With r2SCAN, we obtain for Mg5Ir2 [P63/mmc] a colour parameter L* of 78, a CIELAB a* of 2, a yellowness (b*) of 1 and a C* of 2.
Calculations on Pd8Au2Sn [C2/m] with r2SCAN yield a colour parameter L* of 82, a CIELAB a* of 1, a yellowness (b*) of 4 and a C* of 4.
Calculations on Ni2RhSe6 [C2/m] with r²SCAN+rVV10 yield a colour parameter L* of 80, a CIELAB a* of 2, a yellowness (b*) of 3 and a C* of 4.
With r2SCAN, we obtain for Sc2Pd3Ag4 [C2/m] a colour parameter L* of 73, a CIELAB a* of 1, a yellowness (b*) of -2 and a C* of 2.
With r2SCAN, we obtain for Pt2InGe2 [C2/m] a colour parameter L* of 79, a CIELAB a* of -2, a yellowness (b*) of 3 and a C* of 4.
Calculations on Ag2Ga8Al [C2/m] with r2SCAN yield a colour parameter L* of 88, a CIELAB a* of 0.00, a yellowness (b*) of -2 and a C* of 2.
Calculations on Ca2GaN [P21/m] with r2SCAN yield a colour parameter L* of 65, a CIELAB a* of -1, a yellowness (b*) of 0.00 and a C* of 1.
With r2SCAN, we obtain for MgAg4Zn2 [I4/mmm] a colour parameter L* of 93, a CIELAB a* of 0.00, a yellowness (b*) of 0.00 and a C* of 0.00.
With r2SCAN, we obtain for HfRh5Ga4 [P4/mmm] a colour parameter L* of 75, a CIELAB a* of 0.00, a yellowness (b*) of 2 and a C* of 2.
With r2SCAN, we obtain for PrCo2Ge2 [I4/mmm] a colour parameter L* of 72, a CIELAB a* of -2 and a yellowness (b*) of 4.
With r2SCAN, we obtain for LaNi3Ga [Imma] a colour parameter L* of 82, a CIELAB a* of -1, a yellowness (b*) of 7 and a C* of 7.
Calculations on W2RhPt [Cmmm] with r2SCAN yield a colour parameter L* of 82, a CIELAB a* of 1, a yellowness (b*) of 0.00 and a C* of 1.
With r2SCAN, we obtain for Zr2AgZn16 [R3m] a colour parameter L* of 77, a CIELAB a* of 2, a yellowness (b*) of -2 and a C* of 3.
With r2SCAN, we obtain for TiMnCo2Ir2Ga2 [P-4m2] a colour parameter L* of 77, a CIELAB a* of -1, a yellowness (b*) of -2 and a C* of 2.
Calculations on Ti3VIn2 [P-3m1] with r2SCAN yield a colour parameter L* of 77, a CIELAB a* of 0.00, a yellowness (b*) of 0.00 and a C* of 0.00.
With r²SCAN+rVV10, we obtain for Y4GaTe2Se [P2/m] a colour parameter L* of 62, a CIELAB a* of 2, a yellowness (b*) of 3 and a C* of 3.
With r2SCAN, we obtain for LaSc2Ag [P4/mmm] a colour parameter L* of 82, a CIELAB a* of -4, a yellowness (b*) of -1 and a C* of 4.
Calculations on TiRh6Al [P4/mmm] with r2SCAN yield a colour parameter L* of 86, a CIELAB a* of 1, a yellowness (b*) of 2 and a C* of 3.
Calculations on Ca2Ag2Al3 [C2/m] with r2SCAN yield a colour parameter L* of 82, a CIELAB a* of 1, a yellowness (b*) of 1 and a C* of 1.
With r2SCAN, we obtain for Sr2CaZn3Sn4 [P-4m2] a colour parameter L* of 77, a CIELAB a* of 3, a yellowness (b*) of -4 and a C* of 5.
With r2SCAN, we obtain for BaPtIn4 [Cmcm] a colour parameter L* of 85, a CIELAB a* of 0.00, a yellowness (b*) of 5 and a C* of 6.
With r2SCAN, we obtain for Rh2PdCu9 [P4/mmm] a colour parameter L* of 82, a CIELAB a* of 1, a yellowness (b*) of 4 and a C* of 4.
With r2SCAN, we obtain for Hf2TiP2 [P4/mbm] a colour parameter L* of 74, a CIELAB a* of 1, a yellowness (b*) of 2 and a C* of 2.
Calculations on ScAuSi [Pnma] with r2SCAN yield a colour parameter L* of 77, a CIELAB a* of 3, a yellowness (b*) of 2 and a C* of 3.
With r2SCAN, we obtain for Sc2Ir5Ge [Pbam] a colour parameter L* of 78, a CIELAB a* of 0.00, a yellowness (b*) of -4 and a C* of 4.
Calculations on Sc6IrSb2 [P-62m] with r2SCAN yield a colour parameter L* of 67, a CIELAB a* of 6, a yellowness (b*) of 1 and a C* of 7.
With r2SCAN, we obtain for BaScPt2Ga2 [P-3m1] a colour parameter L* of 77, a CIELAB a* of 10, a yellowness (b*) of 5 and a C* of 11.
With r2SCAN, we obtain for Ba2Ag6ZnSn [R-3m] a colour parameter L* of 80, a CIELAB a* of -1, a yellowness (b*) of 3 and a C* of 3.
With r2SCAN, we obtain for SrCaMgZn [P4mm] a colour parameter L* of 82, a CIELAB a* of -3, a yellowness (b*) of 0.00 and a C* of 3.
Calculations on SrSn2Bi2 [P21/m] with r²SCAN+rVV10 yield a colour parameter L* of 84, a CIELAB a* of 2, a yellowness (b*) of -1 and a C* of 2.
Calculations on Mg2RuGe2 [C2/m] with r2SCAN yield a colour parameter L* of 74, a CIELAB a* of 1, a yellowness (b*) of 0.00 and a C* of 1.
With r2SCAN, we obtain for Sc2GaC [P63/mmc] a colour parameter L* of 76, a CIELAB a* of 0.00, a yellowness (b*) of 10 and a C* of 10.